First-principles data

V$_{2}$O$_{3}$F$_{3}$ (P1, no. 1) by r2SCAN+U => electron density of states mass 8.9 m_e, effective density of conduction states at 300 K 6.6e+20 per cm³, distance to the next conduction band of its spin 0.01 eV, hole mass 29 m_e, hole density of states mass 14 m_e, effective density of valence states at 300 K 1.3e+21 per cm³
Li$_{3}$NiCr$_{3}$S$_{8}$ (R$\bar{3}$m, no. 166) by r2SCAN => electron density of states mass 0.75 m_e, effective density of conduction states at 300 K 1.6e+19 per cm³, distance to the next conduction band of its spin 0.02 eV, hole mass 2.0 m_e, hole density of states mass 3.7 m_e, effective density of valence states at 300 K 1.8e+20 per cm³
PdC$_{10}$N$_{2}$H$_{8}$Cl$_{4}$ (P$\bar{1}$, no. 2) by r2SCAN+rVV10 => electron density of states mass 7.4 m_e, effective density of conduction states at 300 K 5.1e+20 per cm³, distance to the next conduction band 0.20 eV, hole mass 4.5 m_e, hole density of states mass 5.9 m_e, effective density of valence states at 300 K 3.6e+20 per cm³
KVMo2O8 (C2/c) by r2SCAN+U => electron density of states mass 3.3 m_e, effective density of conduction states at 300 K 1.5e+20 per cm³, distance to the next conduction band of its spin 0.06 eV, distance to the conduction bottom of the other spin 0.53 eV, hole mass 14 m_e, hole density of states mass 9.0 m_e
C16H12Cl2O3 (Cc) by r2SCAN+rVV10 => electron density of states mass 11 m_e, effective density of conduction states at 300 K 9.2e+20 per cm³, distance to the next conduction band 0.00 eV, hole density of states mass 15 m_e, effective density of valence states at 300 K 1.5e+21 per cm³, distance to the next valence band 0.00 eV
TlCoUSe3 (Cmcm) by r2SCAN+rVV10 => electron density of states mass 3.3 m_e, effective density of conduction states at 300 K 1.5e+20 per cm³, distance to the next conduction band of its spin 0.00 eV, hole mass 4.5 m_e, hole density of states mass 3.4 m_e, effective density of valence states at 300 K 1.6e+20 per cm³
Zn$_{2}$GaSbO$_{6}$ (R3, no. 146) by r2SCAN => electron density of states mass 0.25 m_e, effective density of conduction states at 300 K 3e+18 per cm³, distance to the next conduction band 4.31 eV, hole mass 3.4 m_e, hole density of states mass 7.0 m_e, effective density of valence states at 300 K 4.7e+20 per cm³
SrNdCuSe$_{2}$S (Cmcm, no. 63) by r2SCAN => electron density of states mass 0.65 m_e, effective density of conduction states at 300 K 1.3e+19 per cm³, distance to the next conduction band 0.39 eV, hole mass 1.1 m_e, hole density of states mass 1.5 m_e, effective density of valence states at 300 K 4.6e+19 per cm³
LiBaInSb$_{2}$ (I$\bar{4}$m2, no. 119) by r2SCAN+rVV10 => electron density of states mass 0.69 m_e, effective density of conduction states at 300 K 1.4e+19 per cm³, distance to the next conduction band 0.34 eV, hole mass 0.14 m_e, hole density of states mass 0.42 m_e, effective density of valence states at 300 K 6.7e+18 per cm³
LiNd$_{5}$S$_{8}$ (I$\bar{4}$, no. 82) by r2SCAN => electron density of states mass 0.63 m_e, effective density of conduction states at 300 K 1.2e+19 per cm³, distance to the next conduction band 0.18 eV, hole mass 1.1 m_e, hole density of states mass 3.7 m_e, effective density of valence states at 300 K 1.8e+20 per cm³
Cu$_{2}$PdCl$_{4}$ (I4/m, no. 87) by r2SCAN => electron density of states mass 4.1 m_e, effective density of conduction states at 300 K 2.1e+20 per cm³, distance to the next conduction band 4.08 eV, hole mass 7.0 m_e, hole density of states mass 13 m_e, effective density of valence states at 300 K 1.2e+21 per cm³
RbCdBr2F (P21/m) by r2SCAN+rVV10 => electron density of states mass 0.40 m_e, effective density of conduction states at 300 K 6.3e+18 per cm³, distance to the next conduction band 0.91 eV, hole mass 5.0 m_e, hole density of states mass 13 m_e, effective density of valence states at 300 K 1.2e+21 per cm³